{"compound": "SrBr2·H2O (1 0 0) surface", "space_group": "Pnma, No. 62", "system": "Br termination above BrH, from the bulk band edges", "method": "hybrid DFT (HSE06)", "valence band maximum below the vacuum level [eV]": 7.59}
{"compound": "Na2MnO3 (1 0 -1) surface", "space_group": "C2/m, No. 12", "method": "r²SCAN+U", "valence band maximum below the vacuum level [eV]": 4.62}
{"compound": "LiSi2As3", "space_group": "Cmc21", "system": "(010) surface", "method": "r²SCAN+rVV10", "valence band maximum below the vacuum level [eV]": 5.10}
{"compound": "MoTe (13-40) surface", "space_group": "P63/m, No. 176", "method": "DFT (r2SCAN)", "valence band maximum below the vacuum level [eV]": 5.17}